BaHfN2O8 in C2/m / DFT-r2SCAN / average N-site bond length (4 nearest neighbors) 1.366 angstrom
ordered In0.75Al0.25N in Pm / DFT-r2SCAN / average N-site bond length (4 nearest neighbors) 2.100 angstrom